DFT results

With PBE, we obtain for cubic BaFeO3 (Pm-3m) a net magnetisation per formula unit of 3.49 μB.
Calculations on Sr2LaO3 (No. 129) with r2SCAN yield a magnetic moment per formula unit of 0.00 μB.
Calculations on Ti4Pd5Ag (No. 123) with r2SCAN yield a total spin moment per formula unit of 0.00 μB.
With r2SCAN, we obtain for Y9Pd6H (R3) a total magnetic moment of 0.00 μB/formula unit.
With r2SCAN, we obtain for SrMgFe2 (Immm) (remark: the magnetic order is undecided) a magnetic moment of 5.41 μB per formula unit.
Calculations on Pb3TiO6 (No. 146) with HSE06 yield a net magnetisation per formula unit of 0.00 μB.
With r2SCAN, we obtain for Zr7TaN8 (No. 194) a magnetic moment per formula unit of 0.00 μB.
Calculations on LiCdIn (No. 187) with r2SCAN yield a total magnetic moment of 0.00 μB/formula unit.
With r2SCAN, we obtain for Gd2W2O9 (No. 14) (remark: the magnetic order is undecided) a net magnetic moment of 0.00 μB/formula unit.
Calculations on Rh3Pb2Se2 (R-3m) with r2SCAN yield a net moment per formula unit of 0.00 μB.
With r2SCAN, we obtain for tetragonal Heusler Rh2FeSn a total magnetic moment per formula unit of 4.14 μB.
Calculations on Cu2MgBeAl2Te4Se2 (No. 3) with HSE06 yield a net magnetisation per formula unit of 0.00 μB.
With PBE, we obtain for InCrCN (No. 123) (remark: another spin order may be lower) a total magnetic moment of 2.44 μB/formula unit.
With r2SCAN, we obtain for Nb3Be2 (No. 127) a net moment per formula unit of 0.00 μB.
Calculations on Pb2AuI7 (No. 24) with PBE yield a magnetic moment of 0.00 μB/formula unit.
Calculations on CoIrGe2 (No. 11) with r2SCAN yield a magnetic moment of 0.00 μB per formula unit.